{"compound": "InAsSe", "space_group": "#62", "method": "GW (G0W0 from r²SCAN)", "computed minimum vertical gap between the valence and conduction bands [eV]": 1.46, "VBM quasiparticle weight Z": 0.76, "Z(CBM)": 0.78, "computed Eg^SOC [eV]": 1.43, "computed minimum vertical band gap in the presence of SOC [eV]": 1.45}
{"compound": "B3 aluminum arsenide", "system": "missing Al atom (v_{Al})", "method": "HSE", "remark": "v_Al can rearrange into a lower defect; shallow levels aren't counted", "lowest stable charge state q_min [e]": -3}
{"compound": "Sc3Cu2Ag3", "space_group": "P-62m", "method": "r²SCAN", "shear modulus μ [GPa]": 36.5, "elastic modulus [GPa]": 96.7, "Poisson's ratio ν": 0.32, "ρ [g/cc]": 6.76, "bulk modulus B [GPa]": 90.0, "elastic anisotropy (universal index)": 0.25}
{"compound": "Zn₂MnN₃", "space_group": "#36", "method": "r²SCAN shifted to the HSE06 gap", "refractive index in the long-wavelength limit": 3.05, "ε_inf": 9.32, "RI at 589 nm": 3.50, "birefringence Δn at long wavelengths": 0.264, "optical anisotropy Δn (589 nm)": 0.286, "threshold energy for direct absorption of 1 per micrometer [eV]": 1.59}